formula  symmetry  case  method  maximum distance from In to its first-shell neighbors [angstrom]  strain component in the direction normal to (010) [%]
In2ZrSe3  P21/m  -2.4% biaxial strain in the (010) plane  r²SCAN+rVV10  3.414  0.846